DFT results

Compound, Symmetry, Case, Method, Result, measured
Co4Cu, "I4/m, no. 87", -, PBEsol+DMFT, electronic heat capacity coefficient γ 89.05 mJ/(mol K²), -
Ba3MgRhO6, R-3c, -, r²SCAN, vibrational entropy (50 K) 23 J/(mol K); vibrational entropy (100 K) 78 J/(mol K); vibrational entropy (200 K) 187 J/(mol K); vibrational entropy (298 K) 273 J/(mol K); vibrational entropy (600 K) 447 J/(mol K); vibrational entropy (1000 K) 583 J/(mol K), -
YCuMgSe3, "P21/m, no. 11", -, r²SCAN, isochoric heat capacity (50 K) 50.4 J/(mol K); isochoric heat capacity (100 K) 103.8 J/(mol K); isochoric heat capacity (200 K) 135.0 J/(mol K); isochoric heat capacity (298 K) 142.8 J/(mol K); isochoric heat capacity (600 K) 148.2 J/(mol K); isochoric heat capacity (1000 K) 148.8 J/(mol K), -
BaScGe, "P4/nmm, no. 129", -, r2SCAN+rVV10, energy above hull 42 meV/atom; cohesive energy 4.22 eV/atom; states at Fermi level 0.40 per eV per atom; unenhanced Sommerfeld coefficient 2.79 mJ/(mol K²); density 4.83 g/cm³, -
ScNbW4, F-43m, on the lattice of ScZrW4, PBEsol+DMFT, electronic heat capacity coefficient γ 5.244 mJ/(mol K²), -
orthorhombic calcium metastannate (CaSnO3), -, -, r²SCAN, vibrational entropy (50 K) 4.0 J/(mol K); vibrational entropy (100 K) 21.0 J/(mol K); vibrational entropy (200 K) 62.5 J/(mol K); vibrational entropy (298 K) 98.0 J/(mol K); vibrational entropy (600 K) 174.0 J/(mol K); vibrational entropy (1000 K) 235.0 J/(mol K), standard entropy = 83.7 J/(mol K) (298 K)
Hf2Ni9Cu, "P4/mmm, no. 123", -, r²SCAN, energy above hull 58 meV/atom; cohesive energy 5.16 eV/atom; states at Fermi level 0.54 per eV per atom; unenhanced Sommerfeld coefficient 15.4 mJ/(mol K²); density 10.95 g/cm³; formation energy with spin-orbit coupling -0.285 eV/atom, -
B19 MoPt, -, -, r²SCAN, vibrational entropy (50 K) 4.6 J/(mol K); vibrational entropy (100 K) 20.0 J/(mol K); vibrational entropy (200 K) 47.0 J/(mol K); vibrational entropy (298 K) 65.4 J/(mol K); vibrational entropy (600 K) 99.2 J/(mol K); vibrational entropy (1000 K) 124.4 J/(mol K), -
Mg3Zr2, R-3m, -, r²SCAN, energy above hull 55 meV/atom; cohesive energy 3.27 eV/atom; states at Fermi level 0.55 per eV per atom; unenhanced Sommerfeld coefficient 6.55 mJ/(mol K²); density 3.64 g/cm³, -
Mg4Ag3Sn, "R-3m, no. 166", -, r²SCAN, energy above hull 45 meV/atom; cohesive energy 2.50 eV/atom; states at Fermi level 0.29 per eV per atom; unenhanced Sommerfeld coefficient 5.44 mJ/(mol K²); density 5.79 g/cm³; formation energy with spin-orbit coupling -0.165 eV/atom, -
Yb3SbI2Br, P4/mmm, -, r2SCAN+rVV10, energy above hull 29 meV/atom; cohesive energy 3.61 eV/atom; states at Fermi level 0.11 per eV per atom; unenhanced Sommerfeld coefficient 1.75 mJ/(mol K²); density 6.93 g/cm³; formation energy with spin-orbit coupling -1.578 eV/atom, -
Rh3PtSi2, "Pmc21, no. 26", -, r²SCAN, energy above hull 76 meV/atom; cohesive energy 5.95 eV/atom; states at Fermi level 0.59 per eV per atom; unenhanced Sommerfeld coefficient 8.40 mJ/(mol K²); density 11.48 g/cm³; formation energy with spin-orbit coupling -0.719 eV/atom, -
MgHfRh2, "Fm-3m, no. 225", -, r²SCAN, energy above hull 0.0 meV/atom; cohesive energy 5.64 eV/atom; states at Fermi level 0.20 per eV per atom; unenhanced Sommerfeld coefficient 1.92 mJ/(mol K²); density 10.71 g/cm³; formation energy with spin-orbit coupling -0.909 eV/atom, -
Ca2HfS4, "Cmmm, no. 65", -, r²SCAN, isochoric heat capacity (50 K) 34.3 J/(mol K); isochoric heat capacity (100 K) 90.3 J/(mol K); isochoric heat capacity (200 K) 143.5 J/(mol K); isochoric heat capacity (298 K) 159.6 J/(mol K); isochoric heat capacity (600 K) 170.8 J/(mol K); isochoric heat capacity (1000 K) 172.9 J/(mol K), -
Ti4TaC4, "C2/m, no. 12", "double counting: fixed, bands: r2scan, kelvin: 600", r2SCAN+DMFT at 600 K with a fixed double counting, "magnetic ions' share of the states at the poorer edge of the gap by DMFT, taken as 0 if there is no gap or a wide band sets it 0.00 %; electronic heat capacity coefficient by DMFT 6.93 mJ/(mol K²)", -
Ba2SrAl2As4, "C2/m, no. 12", -, PET-OMAD-S (machine-learned potential), lowest optical phonon at the zone centre (negative if imaginary) 56.59 cm⁻¹; mean linear thermal expansion coefficient at 300 K 12.31 10⁻⁶/K; mean Grüneisen parameter at 300 K 1.003; heat capacity at constant pressure at 300 K 215.37 J/(mol K); entropy at 298.15 K 342.27 J/(mol K), -